Computed values

formula & space group & case & theory & adsorption energy of whole NH3 in the try's functional [eV] \\
\hline
cubic BaCuSi & P2₁3, #198 & (201) face & r2SCAN+rVV10 & -0.86 \\